DFT results

We ran HSE06 on trigonal HfZrFe₄ (No. 164) (remark: another spin order may be lower) and found that its magnetic moment per formula unit is 8.02 μB.
We ran r²SCAN+U+rVV10 on triclinic K₃Co₂Cl₈ (No. 2) and found that its magnetic moment is 0.00 μB per formula unit.
When TbThAl4 (P6/mmm) is calculated with r2SCAN (remark: 4f moments left out), the net magnetic moment is 0.00 μB/formula unit.
When rhombohedral U₂GaAl₃ (No. 166) is calculated with r2SCAN, the magnetic moment per formula unit is 0.00 μB.